MnGeO4 in Cmmm was studied in r²SCAN+U, where its ρ equals 5.70 g cm⁻³ and its signed distance to the hull of all other phases (positive above) equals 0 meV per atom.
LiGaH4 in I41/a was studied in r²SCAN+rVV10, where its ρ equals 2.35 g cm⁻³, its signed distance to the hull of all other phases (positive above) equals 42 meV per atom and its atomization energy per atom equals 2.45 eV/atom.